Calculated properties

Task: estimate the r2SCAN meta-GGA result for BaLa4Si3O13 (space group P2_1/m).
Answer: mean atomic volume 14.6 Å3/atom

Q: What does r2SCAN meta-GGA give for Mg2Cd3Te5 (space group R3m)?
A: The mean atomic volume is 34.7 Å3/atom.

Q: What does r2SCAN+SOC give for V2PdLi (space group P4/mmm)?
A: The mean atomic volume is 13.1 Å3/atom.

Q: What does GGA-PBEsol give for BaTiNiAs2 (space group I-4m2)?
A: The mean atomic volume is 20.9 Å3/atom.